Calculated properties

Calculations on Bi at the Ge position (BiGe) in B$_{2}$CaGeO$_{6}$ [R$\bar{3}$, #148] (1-in-4 replacement) with GW (G₀W₀@r²SCAN) yield a calculated largest energy gap near the Fermi level of 3.422 eV and a calculated E$_{LUMO}$ − E$_{HOMO}$ of 2.010 eV. With r2SCAN meta-GGA, we obtain for Ga at the Sn position (GaSn) in a sheet of Se$_{10}$Sn$_{2}$Ti$_{2}$Zr (1-in-6 replacement) a calculated largest energy gap near the Fermi level of 0.451 eV and a calculated E$_{LUMO}$ − E$_{HOMO}$ of 0.000 eV. Calculations on Sb at the Se position (SbSe) (next to 1 Cu and 1 Nb) in Cu$_{2}$KNbSe$_{4}$ [Pm, #6] (1-in-16 replacement) with r2SCAN meta-GGA (remark: doubtful) yield a calculated largest energy gap near the Fermi level of 0.919 eV. With DFT-LDA, we obtain for I substituting for Se in BeZnSe2 [P-4m2] (1 in 16) a calculated largest energy gap near the Fermi level of 2.014 eV and a calculated E$_{LUMO}$ − E$_{HOMO}$ of 0.000 eV. With r²SCAN+SOC, we obtain for Zn at the Al position (ZnAl) (site 1 of 3) in ordered Ga$_{0.25}$Al$_{0.75}$Sb [Cc, #9] (1-in-12 replacement) a calculated largest energy gap near the Fermi level of 1.040 eV and a calculated E$_{LUMO}$ − E$_{HOMO}$ of 0.000 eV. With DSH, we obtain for a neutral O vacancy in Pb2AlTaO6 [R-3] (40-atom cell) (remark: doubtful) a calculated largest energy gap near the Fermi level of 1.948 eV. Calculations on Pt at the Si position (PtSi) in reidite (O$_{4}$SiZr) [I4$_{1}$/a, #88] (1-in-8 replacement) with HSE06 hybrid DFT yield a calculated largest energy gap near the Fermi level of 3.341 eV and a calculated E$_{LUMO}$ − E$_{HOMO}$ of 3.341 eV. When undoped O4SiZr (phase not stated) is measured, the band gap is 6.5 eV. With HISS, we obtain for As at the N position (AsN) (site 3 of 4) in ordered Sc$_{0.625}$Al$_{0.375}$N [R$\bar{3}$m, #166] (3.12% As substitution) a calculated largest energy gap near the Fermi level of 1.167 eV and a calculated E$_{LUMO}$ − E$_{HOMO}$ of 1.167 eV.